Q: What does r2SCAN+rVV10 give for BiCdSe2Br (#62)?
A: The effective electron mass in the b direction is 0.16 m0, the electron effective mass me* along the a direction is 0.38 m0 and the conduction-band effective mass along c is 2.3 m0.

Task: estimate the r2SCAN+U result for TlMgUCl6 (#163).
Answer: me* in the ab plane 4.0 m0 and conduction-band effective mass along c 16 m0